Computed values

- Be$_{12}$Ti [I4/mmm, tetragonal]: DFT-PBE conventional cell volume (26 atoms) 220.1 Å³
- BaSr$_{2}$TiSn$_{2}$O$_{9}$ [P3m1, trigonal]: rigid-ion Morse (force field) conventional cell volume 197.9 Å³, number of atoms in the cell 15